First-principles data

D03 Fe3Co | WC | net magnetic moment: 9.18 μB/formula unit
Fe8Co4GaGe3 (P-43m) | HSE06 (remark: another spin order may be lower) | net magnetic moment: 28.55 μB/formula unit
Ir3Pt2P2 (P6_3/mmc) | r²SCAN+rVV10 | net magnetic moment: 0.00 μB/formula unit
Sr2Ca2As2O (I4/mmm) | r²SCAN+rVV10 | net magnetic moment: 0.00 μB/formula unit
FeRh2Pb (I4/mmm) | GAM (remark: another spin order may be lower) | net magnetic moment: 4.08 μB/formula unit
CrRh3Ga2 (Cmmm) | r2SCAN | net magnetic moment: 0.00 μB/formula unit
La5Tl3 (I4/mcm) | r2SCAN | net magnetic moment: 1.10 μB/formula unit
La2MoO6 (I-42m) | HSE06 | net magnetic moment: 0.00 μB/formula unit
Ce4TiO4S4 (C2/m) | r2SCAN | net magnetic moment: 0.00 μB/formula unit
ReOs2Al3Ge2 (P4mm) | r2SCAN | net magnetic moment: 0.00 μB/formula unit
tetragonal Mo5Si3 (I4/mcm) | HSE06 | net magnetic moment: 0.00 μB/formula unit
LaScO3 (lanthanum scandate) (R3c) | r2SCAN | net magnetic moment: 0.00 μB/formula unit
Mn2Os3Si (Cmcm) | r2SCAN | net magnetic moment: 6.0 μB/formula unit
Ni2Ga2Ge (P-3m1) | r2SCAN | net magnetic moment: 0.00 μB/formula unit
KGdS2 (R-3m) | r²SCAN+rVV10 | net magnetic moment: 0.00 μB/formula unit
MgSiAsP (Cc) | r2SCAN | net magnetic moment: 0.00 μB/formula unit
As2O3 (arsenic trioxide) (I-43d) | r2SCAN | net magnetic moment: 0.00 μB/formula unit
Ba2PuO2(AsO4)2 (C2/m) | r²SCAN+U | net magnetic moment: 2.00 μB/formula unit
Fe2Ni3Pt3 (Pmmm) | r2SCAN | net magnetic moment: 10.37 μB/formula unit
Sr6MgGa2 (Immm) | r2SCAN | net magnetic moment: 1.05 μB/formula unit
Na7Co2O6 (C2/c) | PBE0 | net magnetic moment: 1.00 μB/formula unit
NaLiNb2Te4 (P-3m1) | r²SCAN+rVV10 | net magnetic moment: 0.00 μB/formula unit
Y4Rh7Ge6 (Im-3m) | r2SCAN | net magnetic moment: 0.00 μB/formula unit
CrSi3 (Fmmm) | r2SCAN | net magnetic moment: 0.00 μB/formula unit